Computed values

O3TiY (Cc, no. 9) by r2SCAN+U -> root-mean-square displacement of Y along one axis at 298 K 0.064 Å, root-mean-square displacement of Ti along one axis at 298 K 0.069 Å, root-mean-square displacement of O along one axis at 298 K 0.075 Å
tetragonal Mo5Si3 (I4/mcm, no. 140) by DFT (r2SCAN) -> root-mean-square displacement of Mo along one axis at 298 K 0.056 Å, root-mean-square displacement of Si along one axis at 298 K 0.064 Å